Calculated properties

We ran SevenNet-0 (machine-learned potential) on BeCu2GeS4 (Ama2) and found that its vt (polycrystal) is 2.613 km/s and its Debye temperature from elastic constants is 335.1 K.
We ran HSE06 on an Ag1 Au1 Co1 Sn2(11-20) slab (P3m1, No. 156) (slab thickness = 8.7 Å) and found that its net magnetic moment μ is 0.36 μ_B/atom.
When Pt4 Zn9 Zr11 (Cmmm, No. 65) is calculated with r²SCAN, the V/N is 18.6 A^3/atom.
When F7 Tl3 W1 (R3m, No. 160) is calculated with r²SCAN+U, the DOS effective mass md* of the conduction band is 0.55 m_0, the effective DOS Nc (T = 300 K) is 1e+19 cm^-3, the ΔE to next CB (same spin) is 1.96 eV, the energy of the opposite-spin conduction band minimum above the CBM is 0.08 eV, the mh* is 1.8 m_0 and the m*_DOS,h is 1.8 m_0.
When I8 Na6 Sn1 (Fm-3m, No. 225) is calculated with r²SCAN+rVV10 shifted to the HSE06 gap, the refractive index in the long-wavelength limit is 2.02, the ε_inf is 4.07, the real part of the complex refractive index at 589 nm is 2.11, the Abbe's number is 14, the lowest photon energy with direct absorption coefficient α_dir ≥ 1 μm⁻¹ is 3.58 eV and the calculated absorption edge offset above Eg is 0.22 eV.
When Ag5 La6 Sn1 (Immm, No. 71) is calculated with r²SCAN, the density of states at the Fermi level is 0.99 per eV per atom.
When As1 Hf1 Zr1 (P-62m, No. 189) is calculated with r²SCAN, the minimum hafnium–arsenic bond distance d_min is 2.65 Å and the minimum zirconium–arsenic bond distance d_min is 2.91 Å.
When I2 Rb1 Tl1 (R-3m, No. 166) is calculated with r²SCAN+rVV10, the convex hull distance ΔE_hull is 18 meV/atom, the cohesion energy is 2.72 eV per atom, the D_calc is 4.97 g cm⁻³ and the spin-orbit-corrected formation energy per atom is -1.149 eV per atom.
We ran HSE06 on F12 Na6 Pt1 (P-1, No. 2) and found that its calculated minimum direct band gap is 2.14 eV and its calculated Eg (with SOC) is 1.81 eV.
We ran r²SCAN+rVV10 on non-crystalline tin indium hafnium zinc oxide (In/(Sn+In+Hf+Zn) = 0.23, Hf/(Sn+In+Hf+Zn) = 0.17, Zn/(Sn+In+Hf+Zn) = 0.09) (remark: a learned potential made the glass) and found that its electronic dielectric constant is 4.30 and its static permittivity εs is 15.8.
We ran r²SCAN on interstitial hydrogen adjacent to substitutional yttrium on the hafnium site in m-HfO2 and found that its metastable charge-state transition level (0/-) referenced to the VBM is 4.73 eV and its metastable charge-state transition level (-/2-) referenced to the VBM is 2.22 eV.
We ran r²SCAN+rVV10 on Se2 Te1 (P-3, No. 147) and found that its V/N is 27.7 A^3/atom.